[r²SCAN+rVV10] Tl₃MoO₄(HSeO₃)·2H₂O (No. 1): volume of the conventional unit cell (Z = 1) = 273.2 Å³
[r2SCAN] Al₁₀CuPtTi₃ (No. 123): cell volume (15 atoms) = 233.8 Å³, volume per atom = 15.59 Å³
[PBEsol] In₂Zn₂YLa (No. 164): volume of the conventional unit cell (Z = 1) = 140.3 Å³
[r2SCAN] Hg₂Ag₅CuPd₈ (No. 12): volume of the conventional unit cell (Z = 2) = 513.3 Å³
[PBE] LuSi₂TaO₈ (No. 119): unit cell volume = 265.0 Å³, number of atoms in the cell = 24, volume per atom = 11.04 Å³
[PBE] HfZrO4 (Pc): unit-cell volume (12 atoms) = 138.1 Å³, volume per atom = 11.51 Å³
[rVV10] Ni₂TiPdGe₂ (No. 187): unit cell volume (6 atoms) = 86.69 Å³, volume per atom = 14.45 Å³
[WC] wurtzite MgTe (P63mc): unit-cell volume (Z = 2) = 134.0 Å³
[SCAN] AlPd₃ (No. 221): cell volume = 57.26 Å³, number of atoms in the cell = 4
[PBE+D3(BJ)] ReWS₄ (No. 164): volume of the conventional unit cell = 205.6 Å³, number of formula units Z = 2, volume per atom = 17.13 Å³
[r²SCAN+rVV10] CaGeSI (No. 164): unit cell volume (8 atoms) = 236.5 Å³
[LDA] Rh₃P₃I₅Cl (No. 157): volume of the conventional unit cell = 284.4 Å³, number of formula units Z = 1
[r2SCAN] Po₂Te (No. 5): unit cell volume (Z = 2) = 225.6 Å³
[r2SCAN] YLaGe₃ (No. 51): volume of the unit cell = 241.3 Å³, number of atoms in the cell = 10
[PET-OMAD-S (machine-learned potential)] Sc₄AsN₃ (No. 221): unit cell volume = 108.1 Å³, number of atoms in the cell = 8
[mBEEF] CdCa₂O₃ (No. 164): cell volume V = 83.71 Å³, number of atoms in the cell = 6